Simulation summary

Crystal	Space group	Case	Method	Remark	Result
rhombohedral ordered Mg0.75Zn0.25Se	No. 166	-	PET-MAD-S 1.6 (machine-learned potential)	-	formation enthalpy -1.23 eV atom⁻¹
cubic Sr2HfIrO6	No. 225	-	r2SCAN	-	calculated VBM-to-CBM gap of the insulating spin channel 2.94 eV
tetragonal Fe2NiRh9	No. 123	-	r2SCAN	-	normalized volume derivative of the magnetic moment, (V/M)(dM/dV) 0.94; bulk modulus B 246 GPa
rhombohedral rubidium hexafluoroiridate(V) (RbIrF6)	No. 166	-	r2SCAN	-	formation enthalpy -2.15 eV atom⁻¹
BaAg2TiSe3S	P1	-	r2SCAN+rVV10	-	electron density-of-states effective mass 2.3 mₑ; effective DOS Nc (T = 300 K) 8.9e+19 cm⁻³; gap to the next-higher conduction band 0.11 eV; hole effective mass mh* 0.47 mₑ; hole density-of-states effective mass 0.49 mₑ; effective valence band density of states (300 K) 8.5e+18 cm⁻³
a-La0.8Sc0.2O1.5–4H-SiC interface	-	-	r2SCAN	a learned potential made the glass	gate dielectric density 5.677 g/cm3; ε∞ of the gate dielectric 4.173
hexagonal Ba2Ag4O3	No. 194	-	r2SCAN	-	magnetic moment per atom 0.00 μB/atom
hexagonal CaGaGe(10-14) surface	No. 194	Ga-terminated, with Ge, Ge, Ga and 4 Ca beneath	r2SCAN	-	work function Φ 3.85 eV